Q: What does r²SCAN+rVV10 give for Ag2InGaSe4 (space group I-4, no. 82) (absolute temperature 300 K)?
A: The lattice thermal conductivity (a) is 0.56 W/(m K), the lattice thermal conductivity (b) is 0.56 W/(m K) and the lattice thermal conductivity (c) is 0.48 W/(m K).